Computed values

r2SCAN meta-GGA run on monoclinic La2MoO6 in C2/c finished: hole–LO-phonon Fröhlich coupling α_h = 6.81, average energy of the polar longitudinal-optic modes = 58 meV
r2SCAN meta-GGA run on rhombohedral Zn4Ga in R-3m finished: partial DOS of Zn 3d states at E_F per eV and Zn atom = 0.009, partial DOS of Ga 4s states at E_F per eV and Ga atom = 0.092, partial DOS of Ga 4p states at E_F per eV and Ga atom = 0.30
r2SCAN meta-GGA run on cubic Ag3AuS2 in I4132 finished: vibrational contribution to the free energy at 50 K = 20 meV/atom, vibrational contribution to the free energy at 100 K = 12 meV/atom, vibrational contribution to the free energy at 200 K = -19 meV/atom, vibrational contribution to the free energy at 298 K = -61 meV/atom, vibrational contribution to the free energy at 600 K = -234 meV/atom, vibrational contribution to the free energy at 1000 K = -523 meV/atom
r2SCAN+rVV10 run on monoclinic BaAg2SnSe2S2(10-1) surface in C2, SeS-terminated, with Ag beneath finished: surface energy = 0.51 J/m2
r2SCAN meta-GGA run on monoclinic TlMnCrSe3 in P21/m finished: Mn spin moment magnitude (with SOC) = 3.98 μ_B, Cr spin moment magnitude (with SOC) = 2.91 μ_B
r2SCAN meta-GGA run on orthorhombic SrZnF4 in Cmcm finished: theoretical lowest direct bandgap = 4.800 eV
AM05 run on orthorhombic WAlO4 in Imm2 (remark: doubtful: it includes the strain energy of another functional's geometry) finished: total-energy difference E − E(ordered Cmmm) = 59.73 meV/atom
r2SCAN meta-GGA run on Mg2Rh12As7 in P-6 finished: electron occupation of the 4d subshell per rhodium atom = 8.3, Rh 4d-band center vs. E_F (occupied states) = -2.88 eV, electron occupation of the 4s subshell per arsenic atom = 1.6, As 4s-band center vs. E_F (occupied states) = -12.70 eV, electron occupation of the 4p subshell per arsenic atom = 3.5, As 4p-band center vs. E_F (occupied states) = -5.26 eV
r2SCAN meta-GGA run on monoclinic Rh2InTe in P21/c finished: resistivity × MFP, worst axis = 57.9 ×10⁻¹⁶ Ω m²
r2SCAN+U run on monoclinic CuTi(PO4)2 in P21/m finished: maximum spin moment within an atomic sphere = 0.75 μ_B
r2SCAN meta-GGA run on HfNb2C3 in P-3m1 finished: rms vibrational amplitude of hafnium along a single axis at T = 298 K = 0.048 Å, rms vibrational amplitude of niobium along a single axis at T = 298 K = 0.052 Å, rms vibrational amplitude of carbon along a single axis at T = 298 K = 0.058 Å
dielectric-dependent PBE0 run on a-Al0.5Y0.5O0.91N0.39/GaN gate stack (remark: a learned potential made the glass) finished: theoretical forbidden gap width of the dielectric = 4.562 eV
r2SCAN+U run on trigonal MgInPuCl6 in P-31c finished: E_VBM − E_VBM(opposite spin) = 0.28 eV, conduction band edge splitting ΔE_c between spin channels = 1.67 eV
r2SCAN meta-GGA run on tetragonal Sc5MgAl4 in P4/mmm finished: modulus of rigidity (G) = 43.9 GPa, modulus of elasticity in tension = 110 GPa, Poisson's ratio (μ) = 0.25, ρ_calc = 2.98 g/cm^3, incompressibility K = 74.0 GPa, universal elastic anisotropy index = 5.2
PBEsol+DMFT run on tetragonal PtCo2Al in I-4m2 finished: largest persistent d-electron local moment in the paramagnet = 0.958 μ_B, largest instantaneous d-shell moment m_inst = 1.640 μ_B, quasiparticle mass renormalization = 2.306
r2SCAN meta-GGA run on monoclinic Mg8Rh2Ir in C2/m finished: spectral position of the reflectivity minimum = 420 nm, reflectance at the local minimum of the reflection spectrum = 49 %